## ordered AgAlSe₀.₅S₁.₅ (C2, #5)
BSE on r²SCAN results
linear dichroism of the S K edge: 0.07 Mb
depth of the S K edge's first peak under the conduction band by the Bethe-Salpeter equation: -0.9 eV